DFT results

Q: What does HSE06 give for NaTiVS3 (Cmcm, #63)?
A: The theoretical band gap is 0.30 eV.

Task: estimate the r2SCAN result for RbNdW2O8 (C2/c) (at 600 K).
Answer: frequency below which heat is carried (50%) 52 cm-1 and frequency below which heat is carried (90%) 399 cm-1